We ran r2SCAN+U on NaHoNiWO6 in P21 and found that its T_N (without 4f moments) is 11 K, its T_MF (4f moments excluded) is 16 K, its θ_CW without 4f moments is -20 K, its total magnon bandwidth W_mag is 5.1 meV, its fastest spin-wave speed is 3.5 km/s and its minimum spin-wave velocity is 2.2 km/s.